HSEsol predicts that ordered AgI0.5Cl0.5 (space group P4/mmm) (remark: doubtful: it includes the strain energy of another functional's geometry) has a mixing energy relative to AgCl and AgI in the Fm-3m structure of 23.87 meV atom⁻¹.